Computed values

Q: What does LDA give for orthorhombic Ba1 Ga2 In2 Mg4 Sr1 (Amm2, no. 38)?
A: The cell volume per atom is 25.2 Å3/atom.

Task: estimate the r²SCAN result for CoNi3 (P-3m1).
Answer: cell volume per atom 10.6 Å3/atom

Q: What does r²SCAN give for monoclinic La4 O7 Rh1 (C2/m, no. 12)?
A: The bulk modulus K is 127 GPa.

Task: estimate the r²SCAN result for trigonal Cu1 Ir1 Sn2 (P-3m1, no. 164).
Answer: imaginary part of the interband dielectric function at 0.5 eV 22, imaginary part of the interband dielectric function at 0.75 eV 20, imaginary part of the interband dielectric function at 1 eV 22, imaginary part of the interband dielectric function at 1.25 eV 26, imaginary part of the interband dielectric function at 1.5 eV 24 and imaginary part of the interband dielectric function at 2 eV 19

Task: estimate the DD-RSH-CAM result for H vacancy in NaCaSiO3(OH) (P21).
Answer: charge-state transition level (1+/0) referenced to the VBM 2.83 eV, charge-state transition level (1+/0) under the CBM 5.94 eV, charge-state transition level (0/1-) referenced to the VBM 3.08 eV and charge-state transition level (0/1-) under the CBM 5.69 eV

Task: estimate the HSE06 result for tetragonal Al2 Hf1 Si1 (I4/mmm, no. 139).
Answer: calculated band gap 0.00 eV

Task: estimate the revTPSS result for tetragonal Al4 Cu2 Rh3 (I4/mmm, no. 139).
Answer: cell volume per atom 12.8 Å3/atom

Task: estimate the r²SCAN result for orthorhombic Al1 B2 Ga1 P4 (Amm2, no. 38) (-2% (001) biaxial strain).
Answer: lowest zone-centre optic mode frequency (negative when imaginary) 109.0 cm⁻¹

Q: What does r²SCAN give for Ca5InAl5 (P-6m2)?
A: The elastic shear modulus is 25.9 GPa, the tensile modulus is 65.0 GPa, the lateral contraction ratio ν is 0.25, the D_calc is 2.67 g/cm³, the bulk modulus under hydrostatic loading is 44.0 GPa and the universal anisotropy is 0.54.

Q: What does r2SCAN+rVV10 give for orthorhombic C4H5NO2S2 (P212121, no. 19)?
A: The conduction-band effective mass along b is 4.3 m_e, the electron effective mass along the c axis is 10 m_e and the effective electron mass in the a direction is 24 m_e.

Q: What does r2SCAN+rVV10 give for monoclinic Ag2 Cs3 P2 Rb1 (Pm, no. 6)?
A: The effective mass of electrons is 0.41 m_e.

Task: estimate the r2SCAN with HSE06 band edges result for Al on Ge's site in ZnGa2GeN4 (I-42m) (remark: further charges may be stable).
Answer: charge-state transition level (0/1-) referenced to the VBM 0.37 eV and charge-state transition level (0/1-) under the CBM 2.62 eV

Q: What does r²SCAN give for H_i in cubic calcium difluoride (Fm-3m, no. 225)?
A: The metastable charge-state transition level (1+/0) referenced to the VBM is 5.06 eV and the metastable charge-state transition level (0/1-) referenced to the VBM is 4.66 eV.

Q: What does r²SCAN give for Ba3YHf2O9 (P-3m1)?
A: The barium 5p occupation number per atom is 5.9, the Ba 5p-band center vs. EF (occupied states) is -10.73 eV, the yttrium 4d occupation number per atom is 1.3, the Y 4d-band center vs. EF (occupied states) is -2.12 eV, the hafnium 5d occupation number per atom is 1.8 and the Hf 5d-band center vs. EF (occupied states) is -2.56 eV.

Task: estimate the r2SCAN+rVV10 result for Li2PdH6 (Fm-3m).
Answer: cell volume per atom 8.1 Å3/atom

Task: estimate the r²SCAN result for monoclinic Ag3 Ca1 In2 (C2/m, no. 12).
Answer: formation energy from the elements -0.26 eV/atom